Computed values

KAgP2O6 in P21/c by DFT-HSE06 → calculated VBM–CBM gap 4.78 eV
In$_2$Cu$_2$SeS$_3$ in C2, no. 5, substitutional N impurity at the Se site ($\mathrm{N_{Se}}$), growth conditions giving the lowest defect formation energy by r2SCAN with HSE06 band edges → formation energy with the Fermi level at midgap 2.77 eV
Mo$_2$Ga$_3$S$_7$ in P-6, no. 174 by evGW0 from r2SCAN → minimum direct band gap (evGW0) 2.36 eV
ZnCdMg$_2$Te$_4$ in Cm, no. 8 by MACE-MPA-0+D3(BJ) (machine-learned potential) → Hill shear modulus 12.98 GPa, Hill Young's modulus E$_H$ 35.30 GPa, frequency of the highest optical mode at Γ in the computed cell 255.7 cm-1, formation energy referenced to the Cm phases of Cd$_3$ZnTe$_4$ and Mg$_3$ZnTe$_4$ 7.595 meV/atom, Poisson's ratio (Voigt–Reuss–Hill average) 0.360, longitudinal sound velocity v$_l$ (polycrystalline) 3.556 km/s
YHfIr in Pnma by DFT-r2SCAN → DOS(E$_F$) (with SOC) 0.77 per eV per atom, cohesive energy E$_c$ including the spin-orbit interaction 6.35 eV/atom
SbTeSe in C2/m, no. 12 by HSE06 + SOC → m$_h$* in the heaviest direction 0.43 m0, hole DOS effective mass 0.47 m0, VB effective density of states at 300 K 8.1e+18 cm^-3
VMgI$_4$ in R-3m, no. 166 by DFT (LDA) → minimum optical phonon frequency ω$_{min}$ at the Γ point (imaginary modes negative) 23.62 cm-1
rhombohedral lanthanum gallate in R-3c, no. 167, positive charge carriers (holes) by r2SCAN + SOC → Seebeck coefficient α for a doping density of 1e+18/cm³ at 600 K 826 μV/K, Seebeck coefficient α for a doping density of 1e+19/cm³ at 600 K 628 μV/K, Seebeck coefficient α for a doping density of 1e+20/cm³ at 600 K 429 μV/K, Seebeck coefficient α for a doping density of 1e+21/cm³ at 600 K 234 μV/K
BiTl$_3$I$_4$Br$_2$ in C2, no. 5 by r2SCAN+rVV10 → ΔE$_{hull}$ 56 meV/atom, cohesive energy per atom 2.53 eV/atom, volumetric mass density 5.83 g/cm^3, energy of formation including the spin-orbit interaction -0.604 eV/atom
C$_{17}$H$_{14}$O$_7$ in P-1, no. 2 by DFT-HSE06 → calculated smallest valence-to-conduction band separation at the same k-point 2.72 eV, bandgap calculated with spin–orbit coupling (SOC) 2.69 eV
TiCuZn in P4/nmm by DFT-r2SCAN → mean atoms-in-molecules (AIM) basin volume for Ti 12.7 Å3, mean atoms-in-molecules (AIM) basin volume for Cu 15.4 Å3, mean atoms-in-molecules (AIM) basin volume for Zn 13.4 Å3
wurtzite magnesium telluride by PET-OMat-S (machine-learned potential) → Tr(κ$_L$)/3 at 300 K 11.56 W/(m·K), lattice thermal conductivity κ$_⊥$ (normal to c) at 300 K 11.12 W/(m·K), κ$_{ph}$ ∥ c at 300 K 12.43 W/(m·K), mean κ$_{lat}$ of the monoisotopic crystal at T = 300 K 12.00 W/(m·K)
MgHfS$_3$O$_{12}$ in R3c, no. 161 by DFT-r2SCAN → magnitude of C$_Q$(Hf) 247 MHz, highest NQR transition frequency for Hf 52.9 MHz, EFG tensor eigenvalue V$_{zz}$ for S -3.96 ×10²¹ V/m², EFG asymmetry parameter η at the S site 0.35, magnitude of C$_Q$(S) 6.65 MHz, highest NQR transition frequency for S 3.40 MHz
YbNaCs$_2$I$_6$ in Fm-3m, no. 225 by DFT-HSE06 → calculated smallest valence-to-conduction band separation at the same k-point 1.46 eV
Y2B5 in P21/c, (001) surface, ending in half a plane of Y over B, Y, B, B, 2 B, 2 B, B, B, Y, B and 2 Y by DFT-r2SCAN → change in distance of the outermost Y atoms from the slab midplane on relaxation -0.08 Å
Al$_5$GaNAs$_5$ in P3m1, no. 156 by DFT-r2SCAN → minimum optical phonon frequency ω$_{min}$ at the Γ point (imaginary modes negative) -27.69 cm-1